Calculated properties

| Formula | Space group | Method | Remark | Pugh's ductility index (B/G) | Longitudinal sound velocity [km s⁻¹] | Shear-wave speed cs [km s⁻¹] | Average elastic wave velocity vm [km s⁻¹] | Debye temperature θD [K] | Theoretical minimum κL [W m-1 K-1] |
|---|---|---|---|---|---|---|---|---|---|
| Sc7Au2Te2 | Imm2 | r²SCAN | metallic, and in good metals electrons carry most of the heat | 2.00 | 4.57 | 2.50 | 2.79 | 292 | 0.66 |